Ni3Pt5 in Cmmm by r2SCAN -> energy above the convex hull 29 meV per atom, crystal binding energy relative to isolated atoms 5.39 eV atom⁻¹, DOS at the Fermi level 1.18 per eV per atom, γ_band 22.32 mJ/(mol K²), crystal density 17.38 g cm⁻³, formation energy with SOC -0.088 eV atom⁻¹
FeNi9Ga2 in P4/mmm by r2SCAN -> energy above the convex hull 0.0 meV per atom, crystal binding energy relative to isolated atoms 4.58 eV atom⁻¹, DOS at the Fermi level 0.46 per eV per atom, γ_band 13.1 mJ/(mol K²), crystal density 9.10 g cm⁻³
Sr2Ni3Si2 in Pmma by r2SCAN -> energy above the convex hull 63 meV per atom, crystal binding energy relative to isolated atoms 4.30 eV atom⁻¹, DOS at the Fermi level 0.62 per eV per atom, γ_band 10.22 mJ/(mol K²), crystal density 5.09 g cm⁻³
CoN in F-43m, at 3 GPa by PBEsol+DMFT -> γel 4.978 mJ/(mol K²)
Mg3Cu4Ga2 in C2/m by r2SCAN -> energy above the convex hull 94 meV per atom, crystal binding energy relative to isolated atoms 3.07 eV atom⁻¹, DOS at the Fermi level 0.24 per eV per atom, γ_band 5.04 mJ/(mol K²), crystal density 5.39 g cm⁻³
CoIn6Bi2 in P-62m by r2SCAN+rVV10 -> energy above the convex hull 100 meV per atom, crystal binding energy relative to isolated atoms 2.81 eV atom⁻¹, DOS at the Fermi level 0.51 per eV per atom, γ_band 10.89 mJ/(mol K²), crystal density 8.58 g cm⁻³, formation energy with SOC 0.081 eV atom⁻¹
La2Ir3Sn in R-3m by r2SCAN -> energy above the convex hull 110 meV per atom, crystal binding energy relative to isolated atoms 6.14 eV atom⁻¹, DOS at the Fermi level 0.68 per eV per atom, γ_band 9.54 mJ/(mol K²), crystal density 13.16 g cm⁻³, formation energy with SOC -0.709 eV atom⁻¹
a-Ga17.7Ge9.5W6.8O66 by r2SCAN+rVV10 (remark: a learned potential made the glass; the cells have voids) -> phonon entropy at room temperature 2.42 k_B per atom, E_ZPE 74.9 meV per atom
V3Ru2Fe2(0001) surface in R-3m, 5.9 Å film by PBEsol+DMFT -> γel 75.95 mJ/(mol K²)
LaRhAsO in P4/nmm by PBEsol+DMFT -> γel 8.140 mJ/(mol K²)
AuSn4 with Co on 1 of 4 Au sites by r2SCAN -> volume change relative to the constituent elements -2.41 %, enthalpy of formation from the elements -0.0589 eV/atom, energy with respect to the most stable combination of other phases 0.020 eV/atom
Ni3C (trinickel carbide) in P6_322 by PBEsol+DMFT -> γel 7.404 mJ/(mol K²)
RaIr2As2 in I4/mmm by r2SCAN -> energy above the convex hull 0.0 meV per atom, crystal binding energy relative to isolated atoms 4.98 eV atom⁻¹, DOS at the Fermi level 0.53 per eV per atom, γ_band 6.20 mJ/(mol K²), crystal density 11.33 g cm⁻³, formation energy with SOC -0.671 eV atom⁻¹
FeCr2S4 in C2/m, at 6 GPa by PBEsol+DMFT -> γel 16.415 mJ/(mol K²)
Y4Ag3Au in P4/mmm by r2SCAN -> energy above the convex hull 6 meV per atom, crystal binding energy relative to isolated atoms 4.04 eV atom⁻¹, DOS at the Fermi level 0.54 per eV per atom, γ_band 10.24 mJ/(mol K²), crystal density 7.70 g cm⁻³, formation energy with SOC -0.484 eV atom⁻¹
fcc strontium (Sr) by r2SCAN -> mean linear expansion coefficient α at room temperature 21.01 10⁻⁶/K, overall Grueneisen parameter (T = 300 K) 1.020, heat capacity Cp at room temperature 25.17 J/(mol K), third-law entropy at 298.15 K 53.69 J/(mol K) [measured: linear thermal expansion coefficient = 22.5 10⁻⁶/K (298 K), Grüneisen parameter = 1.1 (298 K, approximate), heat capacity = 26.3 J/(mol K) (298 K), standard entropy = 54.4 J/(mol K) (298 K)]
NiAuGe2 in P-3m1 by r2SCAN -> energy above the convex hull 42 meV per atom, crystal binding energy relative to isolated atoms 4.05 eV atom⁻¹, DOS at the Fermi level 0.41 per eV per atom, γ_band 3.88 mJ/(mol K²), crystal density 10.28 g cm⁻³, formation energy with SOC -0.099 eV atom⁻¹
SrCa7Mn6Ti2O23 in P1 by r2SCAN+U -> energy above the convex hull 41 meV per atom, DOS at the Fermi level 0.07 per eV per atom, γ_band 6.6 mJ/(mol K²), crystal density 4.45 g cm⁻³
CrOSe in C2/m by r2SCAN -> isochoric molar heat capacity at 50 K 10.8 J/(mol K), isochoric molar heat capacity at 100 K 29.4 J/(mol K), isochoric molar heat capacity at 200 K 52.8 J/(mol K), isochoric molar heat capacity at 298 K 62.7 J/(mol K), isochoric molar heat capacity at 600 K 71.4 J/(mol K), isochoric molar heat capacity at 1000 K 73.5 J/(mol K)
IrPdZnGa in F-43m by r2SCAN -> energy above the convex hull 42 meV per atom, crystal binding energy relative to isolated atoms 4.37 eV atom⁻¹, DOS at the Fermi level 0.39 per eV per atom, γ_band 3.68 mJ/(mol K²), crystal density 12.98 g cm⁻³, formation energy with SOC -0.473 eV atom⁻¹
V3C2N in Immm, +1.5% biaxial strain in the (001) plane by PBEsol+DMFT -> γel 12.276 mJ/(mol K²)
SrZrNi2 in P4/mmm by PBEsol+DMFT -> γel 6.392 mJ/(mol K²)
BaCa2Si3O9 in P-1 by r2SCAN -> phonon entropy at 50 K 18 J/(mol K), phonon entropy at 100 K 68 J/(mol K), phonon entropy at 200 K 176 J/(mol K), phonon entropy at 298 K 267 J/(mol K), phonon entropy at 600 K 476 J/(mol K), phonon entropy at 1000 K 651 J/(mol K)
Sc4SnN3 in P6_3/mmc by r2SCAN -> energy above the convex hull 4 meV per atom, crystal binding energy relative to isolated atoms 6.02 eV atom⁻¹, DOS at the Fermi level 0.17 per eV per atom, γ_band 3.20 mJ/(mol K²), crystal density 5.02 g cm⁻³, formation energy with SOC -1.805 eV atom⁻¹